Simulation summary

Calculations on Ga6Cr2Hf3 [Pmmn] with r²SCAN yield a volume of the conventional unit cell (22 atoms) of 366.5 Å³ and a volume per atom of 16.66 Å³. With r²SCAN, we obtain for AuCu3O4 [P2/m] a unit cell volume (Z = 2) of 188.5 Å³. With r2SCAN-L, we obtain for Zn2MgPd9 [P-3m1] a conventional cell volume (12 atoms) of 181.0 Å³ and a volume per atom of 15.08 Å³. Calculations on NbVK2O6 [P4/mmm] with PBEsol yield a cell volume of 117.7 Å³, a number of formula units Z of 1 and a volume per atom of 11.77 Å³. Calculations on MgCaNaSbO [Pmmm] with r2SCAN+rVV10 yield a conventional cell volume of 94.15 Å³, a number of formula units Z of 1 and a volume per atom of 18.83 Å³. With LDA, we obtain for CuAu-ordered GaInSb2 a cell volume V of 122.9 Å³ and a number of formula units Z of 1. With PBEsol, we obtain for SnTiBa2O6 [Pmm2] a volume of the unit cell (Z = 1) of 133.6 Å³ and a volume per atom of 13.36 Å³. With HSE06, we obtain for AgLa2As2O [C2/m] a volume of the unit cell (Z = 4) of 537.0 Å³. With PBE, we obtain for InAu2Sb2 [I4/mmm] a conventional cell volume (Z = 2) of 266.8 Å³. With PBE, we obtain for jacobsite (Mn ferrite) a conventional cell volume (56 atoms) of 602.9 Å³. Calculations on Sn4TiS4Se6 [P3m1] with r2SCAN+D3(BJ) yield a unit cell volume of 362.9 Å³, a number of formula units Z of 1 and a volume per atom of 24.19 Å³. Calculations on PbSnSTe [R3m] with PBE yield a cell volume V (hexagonal axes, 12 atoms) of 360.3 Å³. With r²SCAN, we obtain for OsLaKO6 [P312] a unit cell volume of 159.3 Å³ and a number of formula units Z of 1. Calculations on NbZr2HfN4 [Pmmm] with PBEsol yield a cell volume (8 atoms) of 90.85 Å³ and a volume per atom of 11.36 Å³. With LDA, we obtain for Cd2Zn2S3Te [Pmmm] a cell volume V of 155.3 Å³ and a number of atoms in the cell of 8. Calculations on B2SiGe3P2 [C2] with LDA yield a volume of the unit cell of 252.4 Å³ and a number of formula units Z of 2. With r2SCAN+rVV10, we obtain for K3InBi2 [Ibam] a volume of the conventional unit cell of 980.9 Å³ and a number of atoms in the cell of 24. Calculations on CoFe [Pm-3m] with r²SCAN yield a unit cell volume (Z = 1) of 22.99 Å³. With r2SCAN+rVV10, we obtain for Hg3Te2Se [Cc] a cell volume of 785.5 Å³, a number of formula units Z of 4 and a volume per atom of 32.73 Å³. Calculations on W5VY36O72 [P-1] with r²SCAN yield a unit cell volume of 1532 Å³ and a number of formula units Z of 1. With r2SCAN+rVV10, we obtain for Y4Te3Se4 [C2/m] a unit cell volume (22 atoms) of 651.2 Å³. With HSE06, we obtain for α-aluminium oxide a unit cell volume (hexagonal axes) of 253.8 Å³ and a number of formula units Z of 6. Calculations on Ti [Ibam] with r²SCAN yield a volume of the conventional unit cell of 207.5 Å³ and a number of atoms in the cell of 12. With HISS, we obtain for AgKC2 [P4/mmm] a volume of the unit cell of 97.58 Å³ and a number of atoms in the cell of 4.